| Compound | Space group | Method | Result |
|---|---|---|---|
| Li4PdSnO6 | #5 | DFT (r2SCAN) | O 2p electron count per atom (filled states) 5.1; centroid of the occupied O 2p PDOS (E_VBM = 0) -2.36 eV |
| Mn(NH3)2I2 | #12 | r2SCAN+U+rVV10 | I 5p electron count per atom (filled states) 5.6; centroid of the occupied I 5p PDOS (E_VBM = 0) -1.52 eV |
| Li2PaRuO6 | R-3 | DFT (r2SCAN) | O 2p electron count per atom (filled states) 4.8; centroid of the occupied O 2p PDOS (E_VBM = 0) -2.75 eV |
| BaAu2Sn2 | #139 | DFT (r2SCAN) | Ba 5p electron count per atom (filled states) 6.0; normalized first moment of the occupied Ba 5p projected density of states about EF -13.75 eV; Au 5d electron count per atom (filled states) 9.7; normalized first moment of the occupied Au 5d projected density of states about EF -4.71 eV; Sn 5s electron count per atom (filled states) 1.6; normalized first moment of the occupied Sn 5s projected density of states about EF -7.38 eV |
| BaSr5Zn6 | #65 | DFT (r2SCAN) | Ba 5p electron count per atom (filled states) 6.0; normalized first moment of the occupied Ba 5p projected density of states about EF -13.86 eV; Zn 3d electron count per atom (filled states) 10; normalized first moment of the occupied Zn 3d projected density of states about EF -7.19 eV |
| Ba4Y2Cu5PdO14 | #47 | r2SCAN+U | Pd 4d electron count per atom (filled states) 8.3; normalized first moment of the occupied Pd 4d projected density of states about EF -3.22 eV; O 2p electron count per atom (filled states) 5.1; normalized first moment of the occupied O 2p projected density of states about EF -2.45 eV |
| TaMnFeGe | #216 | DFT (r2SCAN) | Ta 5d electron count per atom (filled states) 4.0; centroid of the occupied Ta 5d PDOS (E_VBM = 0) -3.37 eV; Mn 3d electron count per atom (filled states) 6.1; centroid of the occupied Mn 3d PDOS (E_VBM = 0) -1.69 eV; Fe 3d electron count per atom (filled states) 7.1; centroid of the occupied Fe 3d PDOS (E_VBM = 0) -2.07 eV |
| scheelite-type CaMoO4 | I41/a | DFT (r2SCAN) | Mo 4d electron count per atom (filled states) 3.4; centroid of the occupied Mo 4d PDOS (E_VBM = 0) -3.81 eV; O 2p electron count per atom (filled states) 4.9; centroid of the occupied O 2p PDOS (E_VBM = 0) -2.05 eV |
| CsK4AuAs2 | #194 | r2SCAN+rVV10 | Cs 5p electron count per atom (filled states) 6.0; centroid of the occupied Cs 5p PDOS (E_VBM = 0) -9.85 eV; K 3p electron count per atom (filled states) 6.0; centroid of the occupied K 3p PDOS (E_VBM = 0) -14.91 eV; Au 5d electron count per atom (filled states) 9.7; centroid of the occupied Au 5d PDOS (E_VBM = 0) -3.88 eV |
| Ta3SI7 | P3m1 | r2SCAN+rVV10 | Ta 5d electron count per atom (filled states) 4.0; centroid of the occupied Ta 5d PDOS (E_VBM = 0) -2.34 eV; S 3p electron count per atom (filled states) 4.4; centroid of the occupied S 3p PDOS (E_VBM = 0) -3.57 eV; I 5p electron count per atom (filled states) 5.1; centroid of the occupied I 5p PDOS (E_VBM = 0) -3.11 eV |
| C6H4Ag2N4 | #14 | r2SCAN+rVV10 | H 1s electron count per atom (filled states) 0.7; centroid of the occupied H 1s PDOS (E_VBM = 0) -7.17 eV |
| Mg2NbNi3Sb3 | #9 | DFT (r2SCAN) | Sb 5p electron count per atom (filled states) 4.1; centroid of the occupied Sb 5p PDOS (E_VBM = 0) -3.74 eV |